Simulation summary

| formula | symmetry | case | functional | remark | result |
|---|---|---|---|---|---|
| thortveitite-type scandium pyrosilicate | - | conduction electrons | HSE06 with spin–orbit coupling | - | Seebeck coefficient at 600 K (doping 1e+18 per cm³) -666 μV/K; Seebeck coefficient at 600 K (doping 1e+19 per cm³) -468 μV/K; Seebeck coefficient at 600 K (doping 1e+20 per cm³) -274 μV/K; Seebeck coefficient at 600 K (doping 1e+21 per cm³) -107 μV/K |
| Y₃Ir₈Cu | R3m | - | r²SCAN | - | states at Fermi level with spin-orbit coupling 0.89 per eV per atom; cohesive energy with spin-orbit coupling 6.19 eV/atom |
| Mg2ZrRh4Ge | P4/mmm | Nb substituting for Zr, 1 in 4 | MS1 | - | density of states within about 0.4 eV of the Fermi level 0.305 states/eV per atom |
| AgCu2VSe4 | P-42m | - | r2SCAN with spin–orbit coupling | The undoped crystal's own electrons and holes change the coefficient by 10 μV/K or more up to 10¹⁹ per cm³ at 900 K, and the second set's often at heavier doping and lower temperature too. Those values hang on the gap, and on giving electrons and holes the same relaxation time. r2SCAN usually makes a gap too narrow. HSE06 gives these bands a gap of 1.59 eV | undoped conductivity over relaxation time (a, 600 K) 0.0028 ×10¹⁸ per Ω m s; undoped conductivity over relaxation time (a, 900 K) 0.085 ×10¹⁸ per Ω m s; undoped conductivity over relaxation time (c, 600 K) 0.0044 ×10¹⁸ per Ω m s; undoped conductivity over relaxation time (c, 900 K) 0.12 ×10¹⁸ per Ω m s |
| Mn₃Fe₂Ni₂ | R3m | - | MEAM (force field) | - | lowest optical phonon at the zone centre (negative if imaginary) 45.41 cm⁻¹ |
| cuprous selenide (Cu₂Se) | P42₁2 | - | r²SCAN | - | mean Bader basin volume (Cu) 14.8 Å³; mean Bader basin volume (Se) 27.4 Å³ |
| TiSn₇O₁₆ | Immm | Tiᵢ defect | r2SCAN with HSE06 band edges | further charges may be stable | emission width at 300 K (hole capture at charge +3) 0.67 eV |
| Sc₄RhPt₂Ag | R-3m | - | r²SCAN | - | shear modulus 48.2 GPa; Young's modulus 129 GPa; Poisson ratio 0.34; density 9.07 g/cm³; hydrostatic bulk modulus 133 GPa; universal anisotropy index 0.07 |
| MgV4S8 | P-1 | - | r²SCAN | - | elastic constant (C24) -4.1 GPa; elastic constant (C25) 0.0 GPa; elastic constant (C26) -2.5 GPa; elastic constant (C34) -3.4 GPa; elastic constant (C35) 0.7 GPa; elastic constant (C36) 0.8 GPa |
| zinc-blende gallium(III) arsenide | - | Cr_Ga defect | r2SCAN with HSE06 band edges | - | zero phonon line (hole capture at charge -1) 0.83 eV; relaxation energy (hole capture at charge -1) 0.12 eV; mean phonon energy (hole capture at charge -1) 22 meV; lower bound on the Huang Rhys factor (hole capture at charge -1) 5.7; classical barrier to nonradiative capture (hole capture at charge -1) 1.01 eV; emission peak if radiative (hole capture at charge -1) 0.71 eV |
| RhFe₇ | Fm-3m | - | r2SCAN-L | - | density of states within about 0.2 eV of the Fermi level 1.040 states/eV per atom; spin polarisation near the Fermi level -69.92 %; largest spin moment on one atom 2.807 μB |
| InTa2S4 | Imm2 | - | r²SCAN | - | nearest neighbours (Ta–S) 2.47 Å; nearest neighbours (In–S) 3.01 Å |
| TlSrPS₄ | Pnma | - | r2SCAN+rVV10 | - | hole mass (along b) 0.48 m_e; hole mass (along a) 2.9 m_e; hole mass (along c) 11 m_e |
| beta-iron disilicide | - | In_Si defect, site 16g at 0.13 0.23 0.45 | r2SCAN with HSE06 band edges | - | zero phonon line (electron capture at charge 0) 1.23 eV; relaxation energy (electron capture at charge 0) 0.20 eV; mean phonon energy (electron capture at charge 0) 46 meV; lower bound on the Huang Rhys factor (electron capture at charge 0) 4.3; classical barrier to nonradiative capture (electron capture at charge 0) 1.37 eV; emission peak if radiative (electron capture at charge 0) 1.04 eV |
| Sr₂IrGa | R3m | - | SevenNet-l3i5 (machine-learned potential) | - | bulk modulus 14 GPa |
| AuIn₂/GaN(0001) Schottky junction | - | - | r2SCAN with HSE06 band edges | this method failed its lab check | electron barrier 0.54 eV; hole barrier 2.61 eV |